formula	space group	system	theory	electron mobility at 300 K (AMSET) [cm²/Vs]	AMSET-calculated n-type mobility at 300 K along the axis with the second-highest mobility [cm²/Vs]	ratio of POP to total scattering rate for electrons in the pristine crystal at T = 300 K [%]	inverse electron lifetime due to polar phonons in the impurity-free crystal at 300 K [per ps]	electron mobility at n = 10¹⁹ cm⁻³ and 300 K (AMSET) [cm²/Vs]	electron conductivity σn at 300 K (10¹⁹ electrons/cm³, AMSET) [S/cm]
diboron trioxide (B2O3)	Pbca, orthorhombic	temperature: 300, bands: hse06, carriers: electrons, doping: 19	AMSET (r2SCAN's bands fitted to HSE06's, with spin-orbit coupling)	109	112	90	21.0	44	71